Sc6Co3RuNi2 in I4mm was studied in DFT-r2SCAN, where its density of states within about 0.4 eV of the Fermi level equals 0.434 states/eV per atom, its spin polarisation near the Fermi level equals 13.54 %, its highest zone-centre vibration of the computed cell equals 293.7 cm⁻¹, its largest spin moment on one atom equals 1.178 μB and its energy of mixing from Sc3Ru2Ni and Sc3Co2Ni in the P4/mmm structure equals 6.521 meV/atom.
hexagonal MgAuB4 in P6/mmm, hexagonal (m/n superlattice, m = 1, n = 1) was studied in PBEsol+SOC, where its density of states within about 0.4 eV of the Fermi level equals 0.286 states/eV per atom.
A neutral vacant phosphorus site in tetragonal LaIrSiP in P4/nmm, tetragonal (32-atom supercell) was studied in DFT-r2SCAN, where its density of states within about 0.4 eV of the Fermi level equals 0.346 states/eV per atom.
Aluminum substituting for silicon in hexagonal SrCu3Si2 in P63/mmc, hexagonal (1 in every 12 substituted) was studied in HISS, where its density of states within about 0.4 eV of the Fermi level equals 0.306 states/eV per atom.
orthorhombic IrCr2SbO8 in Cmmm, orthorhombic (uniaxial ε_[001] = +1.5%, ε⊥ = 0) was studied in DFT-r2SCAN (remark: doubtful), where its density of states within about 0.4 eV of the Fermi level equals 0.206 states/eV per atom, its spin polarisation near the Fermi level equals 82.67 %, its largest spin moment on one atom equals 2.674 μB, its energy relative to the unstrained cell equals 3.382 meV/atom and its uniaxial stress, positive in tension equals 7.331 GPa.
Palladium substituting for copper (next to 4 Cr and 8 Pt) in monoclinic CrPt4Cu3 in C2/m, monoclinic (1 in every 12 substituted) was studied in DFT-HSE06, where its density of states within about 0.4 eV of the Fermi level equals 0.376 states/eV per atom, its net spin moment of the cell equals 13.66 μB and its largest spin moment on one atom equals 3.269 μB.
Within DFT-HSE06, a neutral Zr-on-Al antisite in Zr5AlSb3 in P63/mcm (36-atom cell) is found to have a density of states within about 0.4 eV of the Fermi level of 0.436 states/eV per atom.
Co2LiGe in Fm-3m was studied in optPBE-vdW (remark: doubtful: the average over energy may be far from the value at the Fermi level itself, and can even change the other way), where its density of states within about 0.4 eV of the Fermi level equals 0.845 states/eV per atom.
tetragonal FeN in I4/mmm, tetragonal was studied in WC, where its density of states within about 0.4 eV of the Fermi level equals 1.154 states/eV per atom and its largest spin moment on one atom equals 1.940 μB.
Within DFT-r2SCAN, V6Cr2Mo3In in Immm (at 9 GPa) is found to have a density of states within about 0.4 eV of the Fermi level of 0.739 states/eV per atom.
Within DFT-PBEsol, tetragonal ordered Ta0.25Nb0.75Pd in I4/mmm, tetragonal is found to have a density of states within about 0.4 eV of the Fermi level of 0.735 states/eV per atom, a highest zone-centre vibration of the computed cell of 241.4 cm⁻¹ and an energy of mixing from NbPd and TaPd in the P4/mmm structure of -2.135 meV/atom.
A neutral Sn-on-Cd antisite in CdSnBi2 in I-42d (32-atom cell) was studied in DFT (LDA), where its density of states within about 0.4 eV of the Fermi level equals 0.226 states/eV per atom.